MnSe (I-4m2) by PBEsol → magnetic moment 0.00 μB per formula unit
CoI₄O₁₂ (P2₁) by r²SCAN+U (remark: the magnetic order is undecided) → net magnetic moment 1.00 μB per formula unit
EuCu2Ga2 (P4/nmm) by PBEsol (remark: another spin order may be lower) → net moment 6.90 μB/formula unit
PdCo2 (I4/mcm) by PBEsol (remark: doubtful; another spin order may be lower) → total spin moment 4.03 μB/formula unit
Fe2SeTe (P4mm) by r2SCAN (remark: other calculations of this phase find no net moment) → total spin moment 4.87 μB/formula unit
MnFeSnF6 (C2) by HISS (remark: another spin order may be lower) → magnetic moment per formula unit 9.0 μB
Na₂Se₂Zn (Ibam) by HSE06 → total spin moment 0.00 μB/formula unit
Au₂KRb (I4₁/amd) by PBE → total magnetic moment 0.00 μB per formula unit
N₂ScV (R-3m) by r2SCAN → net moment 0.00 μB per formula unit
cubic CsF₃V by PBEsol+SOC → total magnetic moment per formula unit 0.00 μB
CrRhV₄ (P3m1) by r2SCAN → total magnetic moment per formula unit 0.5 μB
Bi₃F₁₆Rb₄Sb (P1) by PBEsol → total magnetic moment 0.00 μB/formula unit
TeI4F2 (I4/mmm) by rev-vdW-DF2 → total magnetic moment per formula unit 0.00 μB
Cu(HCO2)2 (P21/c) by r2SCAN → net magnetic moment 0.00 μB/formula unit
Fe2OBr (P4/mmm) by r²SCAN+rVV10 → total spin moment 0.00 μB/formula unit
F₇LiMgV (C222₁) by r²SCAN+U (remark: the magnetic order is undecided) → net moment 0.00 μB/formula unit